Calculated properties

With r2SCAN+rVV10, we obtain for Sn3Se2Cl2 (C2/m, no. 12) an E_hull of 54 meV atom⁻¹, a cohesive energy E_c of 3.37 eV per atom, a volumetric mass density of 4.88 g/cm^3 and a heat of formation with spin-orbit effects included of -0.731 eV per atom.